Calculated properties

Co23B6 [Fm-3m]
functional: r2SCAN
volume of the conventional unit cell (116 atoms): 1116 Å³
volume per atom: 9.620 Å³